{"compound": "Y6WO12", "space_group": "R-3", "method": "r2SCAN", "ρ [g/cm^3]": 5.89, "energy relative to competing phases [meV per atom]": -9, "atomisation energy per atom [eV/atom]": 7.14, "measured": "Y6WO12 (Fm-3m): density = 6000 kg/m³"}
{"compound": "V7Mo2", "space_group": "C2/m", "system": "(100) surface, 4.5 Å film", "method": "r2SCAN", "work function Φ [eV]": 3.64}
{"compound": "Ba2CaC6O6N6", "space_group": "R-3", "method": "r2SCAN", "highest LO frequency of the IR-active modes [1/cm]": 1579}
{"compound": "double perovskite Ba2CaMoO6", "method": "r2SCAN", "remark": "has imaginary modes", "ε∞": 4.44, "optical refractive index": 2.11, "birefringence": 0.000, "sub-bandgap reflectance": 0.127, "electronic polarisability [Å³ per formula unit]": 18.8, "highest LO frequency of the IR-active modes [1/cm]": 731}
{"compound": "Ti2ZnSn", "space_group": "I4/mmm", "method": "r2SCAN", "total DOS at the Fermi energy calculated with SOC [per eV per atom]": 0.69}
{"compound": "InAlGa2As2Sb2", "space_group": "Pm", "method": "r2SCAN", "average distance from Ga to its 4 nearest neighbors [Å]": 2.576, "average distance from Al to its 4 nearest neighbors [Å]": 2.568}
{"compound": "Sc3SbS", "space_group": "C2/c", "method": "r2SCAN", "occupation n_3d per Sc atom": 1.9, "centre of gravity of the occupied Sc 3d states with respect to the Fermi energy [eV]": -2.06, "occupation n_5s per Sb atom": 1.6, "centre of gravity of the occupied Sb 5s states with respect to the Fermi energy [eV]": -9.95, "occupation n_5p per Sb atom": 4.0, "centre of gravity of the occupied Sb 5p states with respect to the Fermi energy [eV]": -3.07}
{"compound": "LiCu3HfS4", "space_group": "P-43m", "method": "r2SCAN", "E above hull [meV per atom]": 50, "atomisation energy per atom [eV/atom]": 4.44, "ρ [g/cm^3]": 4.83, "SOC-corrected formation energy [eV/atom]": -0.945}
{"compound": "Zr4IrCu", "space_group": "Cmmm", "method": "MACE-MPA-0 (machine-learned potential)", "GH [GPa]": 50.74, "VRH Young's modulus [GPa]": 136.2, "νH": 0.342, "longitudinal wave velocity of the polycrystalline aggregate [km s⁻¹]": 4.891, "polycrystalline transverse sound velocity [km s⁻¹]": 2.398, "elastic Debye temperature θD [K]": 298.1}
{"compound": "Ca2Ge3O8", "space_group": "C2/m", "system": "holes", "method": "HSE06+SOC", "Seebeck coefficient (1e+18 cm⁻³ doping, 300 K) [μV/K]": 778, "Seebeck coefficient (1e+19 cm⁻³ doping, 300 K) [μV/K]": 580, "Seebeck coefficient (1e+20 cm⁻³ doping, 300 K) [μV/K]": 382, "Seebeck coefficient (1e+21 cm⁻³ doping, 300 K) [μV/K]": 185}
{"compound": "Y2SnTe", "space_group": "P4/mmm", "system": "119Sn Mössbauer spectroscopy", "method": "r2SCAN+rVV10", "Sn isomer shift relative to CaSnO3 or SnO2 [mm/s]": 1.90, "quadrupole splitting (QS) at the Sn site [mm/s]": 0.13, "Vzz(Sn) [×10²¹ V/m²]": -1.57, "quadrupole asymmetry parameter for tin": 0.00}
{"compound": "TlPbBr2Cl", "space_group": "Cmcm", "method": "r2SCAN+rVV10 shifted to the HSE06 gap", "direct-transition absorption onset at α = 1 × 10⁴ cm⁻¹ [eV]": 3.58, "theoretical absorption threshold measured from the band-gap energy [eV]": 0.16, "direct-transition absorption onset at α = 10 × 10⁴ cm⁻¹ [eV]": 4.09, "direct optical absorption coefficient α at λ = 589 nm [per μm]": 0.00, "limiting efficiency of a 0.5-micrometre-thick solar cell based on the direct absorption spectrum [%]": 0.9}
{"compound": "Cs2KCuCl6", "space_group": "Fm-3m", "method": "r2SCAN+rVV10", "energy offset ΔE to the next same-spin valence band [eV]": 0.00}
{"compound": "SrSbO2Te", "space_group": "Cmcm", "method": "r2SCAN", "theoretical minimum direct band gap [eV]": 0.26, "theoretical band gap with SOC [eV]": 0.00}
{"compound": "Sn3C2Si3", "space_group": "P3m1", "method": "PBEsol", "softest optical mode frequency at q = 0 (negative if unstable) [1/cm]": -32.73}
{"compound": "YFe2Ge2", "space_group": "I4/mmm", "method": "vdW-DF-cx", "remark": "doubtful: it relaxed to a cell whose proportions differ from the given one's by over 8%", "E_f [eV/atom]": -0.53}
{"compound": "NiV2Te4", "space_group": "C2/m", "method": "r2SCAN", "total DOS at the Fermi energy calculated with SOC [per eV per atom]": 0.32}
{"compound": "CaLaAgS3", "space_group": "Cmcm", "method": "r2SCAN", "Vzz(Ag) [×10²¹ V/m²]": 3.41, "quadrupole asymmetry parameter for silver": 0.14, "Vzz(Ca) [×10²¹ V/m²]": -1.91, "quadrupole asymmetry parameter for calcium": 0.52, "Ca quadrupolar coupling constant CQ (absolute value) [MHz]": 1.89, "highest-frequency Ca NQR line [MHz]": 0.393}
{"compound": "PdNiCuSb", "space_group": "Pmmm", "method": "r2SCAN", "near-Fermi-level density of states (DOS, window half-width ≈ 0.2 eV) [states/eV per atom]": 0.661, "⟨vF⟩ [10⁵ m/s]": 4.651}
{"compound": "Cd2Hg3S3Se2", "space_group": "Imm2", "method": "PET-OMat-S (machine-learned potential)", "E_f [eV/atom]": -0.33}
{"compound": "Fe2Rh8Zn2SnPb3", "space_group": "I4/mmm", "system": "+1.6% uniaxial strain along [001]", "method": "PBEsol", "near-Fermi-level density of states (DOS, window half-width ≈ 0.4 eV) [states/eV per atom]": 0.680, "spin polarization near the Fermi level [%]": -53.04, "maximum site-projected spin moment [μB]": 3.160, "strain-induced change in total energy [meV per atom]": 1.296, "uniaxial stress (tension positive) [GPa]": 1.756}
{"compound": "neptunium trihydride", "space_group": "Cmc21", "method": "r2SCAN", "C11 [GPa]": 160, "C12 [GPa]": 37.6, "C13 [GPa]": 2.9, "C22 [GPa]": 160, "C23 [GPa]": 4.6, "C33 [GPa]": 163}
{"compound": "Cd4ZnSe5", "space_group": "R3m", "method": "r2SCAN+rVV10", "lattice contribution to the thermal conductivity along a at 300 K (Boltzmann transport, r2SCAN functional) [W m⁻¹ K⁻¹]": 4.22, "κL along b at 300 K (r2SCAN, phonon BTE) [W m⁻¹ K⁻¹]": 4.22, "phonon thermal conductivity along the c axis at 300 K from r2SCAN Boltzmann transport calculations [W m⁻¹ K⁻¹]": 3.73, "κ-weighted median phonon MFP (r2SCAN, BTE, 300 K) [nm]": 87.5, "Tr(κL)/3 of the isotopically pure material at 300 K (BTE, r2SCAN functional) [W m⁻¹ K⁻¹]": 4.12, "proportion of heat-carrying phonon scattering due to four-phonon interactions in an r2SCAN BTE calculation at 300 K [%]": 31.4}
{"compound": "Sr2Ca6IrPd", "space_group": "Fm-3m", "method": "r2SCAN", "volume dependence of the magnetic moment, ∂ln m/∂ln V": -1.03, "bulk modulus (K) [GPa]": 27.5}
{"compound": "Ba2HFI2", "space_group": "P-4m2", "method": "vdW-DF2", "softest optical mode frequency at q = 0 (negative if unstable) [1/cm]": 61.62}
{"compound": "BaBiSbO6", "space_group": "P-31c", "system": "temperature: 300 K", "method": "r2SCAN", "cutoff frequency for 50% of the phonon heat transport [1/cm]": 54, "cutoff frequency for 90% of the phonon heat transport [1/cm]": 211}
{"compound": "RhCu2", "space_group": "P-3m1", "system": "(0001) surface, ending in Cu over Rh", "method": "r2SCAN", "outward shift δz of outer Cu atoms with respect to mid-slab [Å]": -0.02}
{"compound": "CuAu-ordered In0.5Ga0.5Sb", "method": "HSEsol", "theoretical minimum direct band gap [eV]": 0.44, "theoretical band gap with SOC [eV]": 0.17, "ρ [g/cm^3]": 5.75, "energy relative to competing phases [meV per atom]": 17, "measured": "In0.5Ga0.5Sb (alloy, F-43m): band gap = 0.43 eV"}
{"compound": "Y2Cr2C3", "space_group": "C2/m", "method": "PBEsol+DMFT", "largest long-lived d-shell local moment in the paramagnetic state [μB]": 0.236, "largest equal-time local magnetic moment of any d shell [μB]": 1.874, "ratio of the quasiparticle effective mass to the band mass": 1.188}
{"compound": "SnWMoSe6", "space_group": "Cm", "system": "in the unit cell of SnWMoS6", "method": "optB88-vdW", "near-Fermi-level density of states (DOS, window half-width ≈ 0.2 eV) [states/eV per atom]": 0.287}
{"compound": "MoPt4", "space_group": "I4/m", "method": "r2SCAN", "bulk resistivity at room temperature [micro-ohm cm]": 27.5}
{"compound": "Hf3Rh", "space_group": "Fm-3m", "method": "HISS", "near-Fermi-level density of states (DOS, window half-width ≈ 0.2 eV) [states/eV per atom]": 1.108, "⟨vF⟩ [10⁵ m/s]": 4.229}